With r²SCAN, we obtain for monoclinic InLa₄ (#14) an elastic tensor component C11 of 47.2 GPa, an elastic tensor component C12 of 24.9 GPa, an elastic tensor component C13 of 19.1 GPa, an elastic tensor component C22 of 63.4 GPa, an elastic tensor component C23 of 24.0 GPa and an elastic tensor component C33 of 59.5 GPa.